DFT results

[r2SCAN+U] monoclinic MgVP4O12 (C2/c): electrons per atom (filled shells, V 3d) = 3.5, band centre from the valence band top (filled shells, V 3d) = -0.92 eV, electrons per atom (filled shells, P 3p) = 0.9, band centre from the valence band top (filled shells, P 3p) = -8.32 eV, electrons per atom (filled shells, O 2p) = 4.8, band centre from the valence band top (filled shells, O 2p) = -6.21 eV
[r²SCAN] tetragonal intermetallic Ca2Pd4Ga3Al (P-4m2): electrons per atom (filled shells, Al 3p) = 2.2, band centre from the Fermi level (filled shells, Al 3p) = -3.26 eV
[r2SCAN+rVV10] monoclinic Ca3SbP (C2/m): electrons per atom (filled shells, Sb 5s) = 1.8, band centre from the valence band top (filled shells, Sb 5s) = -8.36 eV, electrons per atom (filled shells, Sb 5p) = 5.0, band centre from the valence band top (filled shells, Sb 5p) = -1.47 eV, electrons per atom (filled shells, P 3p) = 5.0, band centre from the valence band top (filled shells, P 3p) = -1.58 eV
[r²SCAN] orthorhombic intermetallic Hf2Pd3In (Cmmm): electrons per atom (filled shells, Hf 5d) = 2.8, band centre from the Fermi level (filled shells, Hf 5d) = -3.00 eV, electrons per atom (filled shells, Pd 4d) = 9.2, band centre from the Fermi level (filled shells, Pd 4d) = -3.94 eV, electrons per atom (filled shells, In 5s) = 1.1, band centre from the Fermi level (filled shells, In 5s) = -6.14 eV
[r2SCAN+rVV10] Pb2BiVO6 (P21/c): electrons per atom (filled shells, Pb 6s) = 1.8, band centre from the valence band top (filled shells, Pb 6s) = -5.53 eV, electrons per atom (filled shells, Pb 6p) = 1.0, band centre from the valence band top (filled shells, Pb 6p) = -3.15 eV, electrons per atom (filled shells, Bi 6s) = 1.7, band centre from the valence band top (filled shells, Bi 6s) = -8.21 eV
[r2SCAN+rVV10] triclinic C12H16Cd5Cl2N28O2 (P-1): electrons per atom (filled shells, N 2p) = 3.3, band centre from the valence band top (filled shells, N 2p) = -4.38 eV, electrons per atom (filled shells, H 1s) = 0.7, band centre from the valence band top (filled shells, H 1s) = -5.18 eV, electrons per atom (filled shells, Cl 3p) = 5.7, band centre from the valence band top (filled shells, Cl 3p) = -1.70 eV
[r²SCAN] Y5Ag4Zn (P4/mmm): electrons per atom (filled shells, Y 4d) = 2.2, band centre from the Fermi level (filled shells, Y 4d) = -1.87 eV, electrons per atom (filled shells, Ag 4d) = 9.7, band centre from the Fermi level (filled shells, Ag 4d) = -5.25 eV, electrons per atom (filled shells, Zn 3d) = 9.9, band centre from the Fermi level (filled shells, Zn 3d) = -7.18 eV
[r2SCAN+rVV10] C15H17CuN5O (P21): electrons per atom (filled shells, N 2p) = 3.3, band centre from the valence band top (filled shells, N 2p) = -5.10 eV, electrons per atom (filled shells, H 1s) = 0.7, band centre from the valence band top (filled shells, H 1s) = -6.33 eV
[r2SCAN+U] monoclinic barium chromium uranium oxide (Ba3CrU2O9) (Cm): electrons per atom (filled shells, U 5f) = 2.7, band centre from the valence band top (filled shells, U 5f) = -2.44 eV, electrons per atom (filled shells, O 2p) = 4.9, band centre from the valence band top (filled shells, O 2p) = -4.53 eV
[r²SCAN] orthorhombic K2ZnSiO4 (Pca21): electrons per atom (filled shells, O 2p) = 5.3, band centre from the valence band top (filled shells, O 2p) = -2.10 eV
[r²SCAN] hexagonal K3EuSi2O7 (P63/mmc): electrons per atom (filled shells, Si 3p) = 0.9, band centre from the valence band top (filled shells, Si 3p) = -3.93 eV, electrons per atom (filled shells, O 2p) = 5.1, band centre from the valence band top (filled shells, O 2p) = -2.37 eV
[r²SCAN] rhombohedral Ti2CSb (R-3m): electrons per atom (filled shells, Sb 5p) = 3.6, band centre from the Fermi level (filled shells, Sb 5p) = -3.88 eV
[r2SCAN+U] triclinic BaMn2(P2O7)2 (P-1): electrons per atom (filled shells, Ba 5p) = 6.0, band centre from the valence band top (filled shells, Ba 5p) = -11.00 eV, electrons per atom (filled shells, Mn 3d) = 4.8, band centre from the valence band top (filled shells, Mn 3d) = -3.50 eV, electrons per atom (filled shells, P 3p) = 1.1, band centre from the valence band top (filled shells, P 3p) = -5.85 eV
[r²SCAN] orthorhombic scandium palladium germanide (ScPd2Ge) (Cmcm): electrons per atom (filled shells, Sc 3d) = 1.7, band centre from the Fermi level (filled shells, Sc 3d) = -2.26 eV, electrons per atom (filled shells, Pd 4d) = 9.3, band centre from the Fermi level (filled shells, Pd 4d) = -3.61 eV, electrons per atom (filled shells, Ge 4s) = 1.4, band centre from the Fermi level (filled shells, Ge 4s) = -9.28 eV
[r²SCAN] trigonal Rb3TlTe2O8 (P-3m1): electrons per atom (filled shells, Rb 4p) = 6.0, band centre from the valence band top (filled shells, Rb 4p) = -9.11 eV, electrons per atom (filled shells, Tl 6s) = 1.8, band centre from the valence band top (filled shells, Tl 6s) = -2.15 eV, electrons per atom (filled shells, Tl 6p) = 0.5, band centre from the valence band top (filled shells, Tl 6p) = -3.62 eV
[r2SCAN+rVV10] monoclinic potassium plutonium hafnium telluride (K2PuHfTe4) (P2/m): electrons per atom (filled shells, K 3p) = 6.0, band centre from the Fermi level (filled shells, K 3p) = -15.30 eV, electrons per atom (filled shells, Pu 6d) = 2.1, electrons per atom (filled shells, Pu 5f) = 5.6, band centre from the Fermi level (filled shells, Pu 5f) = -0.87 eV, electrons per atom (filled shells, Hf 5d) = 2.7